DFT results

Crystal  Space group  Theory  Remark  Result
ordered Mg0.5Zn0.5O  P4/mmm, #123  HSE06  -  volume of the unit cell (4 atoms) 38.14 Å³
YNiGa4Ge2  R-3m, #166  r2SCAN+rVV10  -  volume of the unit cell (hexagonal axes, Z = 3) 439.0 Å³
Bi3AsS3  R3m, #160  r2SCAN+D4  -  volume of the unit cell (hexagonal axes) 593.7 Å³; number of atoms in the cell 21; volume per atom 28.27 Å³
PdPtZn  Pnma, #62  PBE  -  volume of the unit cell 178.2 Å³; number of atoms in the cell 12
Sc8C4S2TeSe  Imm2, #44  r2SCAN  -  volume of the unit cell 522.2 Å³; number of formula units Z 2
B1 ZnSe  -  PBEsol  -  volume of the unit cell (8 atoms) 146.2 Å³; volume per atom 18.27 Å³
Cu2WS2Se2  Fmm2, #42  MACE-MPA-0+D3(BJ) (machine-learned potential)  -  volume of the unit cell (28 atoms) 618.2 Å³; volume per atom 22.08 Å³
YPd2Ga  Pnma, #62  r2SCAN  -  volume of the unit cell 291.5 Å³; number of atoms in the cell 16
Fe6InSi  P4/mmm, #123  r2SCAN  doubtful: it relaxed to a cell whose proportions differ from the given one's by over 8%  volume of the unit cell (Z = 1) 101.2 Å³
Ca2CuP2  C2/m  r2SCAN  -  volume of the unit cell (Z = 4) 403.2 Å³; volume per atom 20.16 Å³
Ni2AuIn2  P3m1, #156  PBEsol  -  volume of the unit cell (Z = 1) 82.92 Å³; volume per atom 16.58 Å³
La5Au  P4/mmm, #123  HSE06  -  volume of the unit cell 208.6 Å³; number of formula units Z 1
Ni3Cu7  C2/m, #12  r2SCAN  -  volume of the unit cell (Z = 2) 222.2 Å³
YMoN3  Pmc2_1, #26  r2SCAN  -  volume of the unit cell (Z = 2) 130.2 Å³; volume per atom 13.02 Å³
Ca3YMg2C6P4  P3m1  r2SCAN  -  volume of the unit cell (Z = 1) 282.9 Å³
MoAl3Cu2  P4/mmm, #123  HSE06  -  volume of the unit cell (Z = 1) 83.61 Å³
ZrS3  P21/m  r2SCAN+rVV10  -  volume of the unit cell (8 atoms) 167.3 Å³
Pd5ZnP  P4/mmm, #123  LDA  -  volume of the unit cell 98.49 Å³; number of formula units Z 1
BaIrF6  R-3m, #166  r2SCAN  -  volume of the unit cell (hexagonal axes, Z = 3) 352.3 Å³
Ca3Ta2S8  P2_1/c, #14  r2SCAN  -  volume of the unit cell (Z = 2) 730.6 Å³; volume per atom 28.10 Å³
Rb3CuCl5  C2/c, #15  r2SCAN  -  volume of the unit cell 1093 Å³; number of formula units Z 4
Heusler TiCo2Si  -  MS1  -  volume of the unit cell (16 atoms) 187.6 Å³
In2GaAl2P5  Cm, #8  PET-MAD-S 1.6 (machine-learned potential)  -  volume of the unit cell 447.7 Å³; number of formula units Z 2
K2CaCeF8  I-4m2, #119  r2SCAN  -  volume of the unit cell (24 atoms) 372.7 Å³
ordered Hg0.6Cd0.4Te  R-3m, #166  r2SCAN  -  volume of the unit cell (hexagonal axes) 850.7 Å³; number of atoms in the cell 30
CAl4Cl6O  R3m, #160  LDA  -  volume of the unit cell (hexagonal axes) 845.7 Å³; number of atoms in the cell 36
ordered Mg0.5Cd0.5GeP2  I-4, #82  LDA  -  volume of the unit cell 343.9 Å³; number of atoms in the cell 16
Na3TaSe3S  Cm, #8  N12  -  volume of the unit cell 493.2 Å³; number of formula units Z 2
CuZnInSe3  Cm, #8  LDA  -  volume of the unit cell 272.1 Å³; number of formula units Z 2
TiNb2CoIr2Al6  Cmmm, #65  SevenNet-l3i5 (machine-learned potential)  doubtful: it relaxed to a cell whose proportions differ from the given one's by over 8%  volume of the unit cell (24 atoms) 358.5 Å³; volume per atom 14.94 Å³
ZnMoO4  I-4, #82  r2SCAN  -  volume of the unit cell 298.8 Å³; number of formula units Z 2
fluorite-type SiO2  -  MACE-MPA-0 (machine-learned potential)  -  volume of the unit cell 95.46 Å³; number of formula units Z 4; volume per atom 7.955 Å³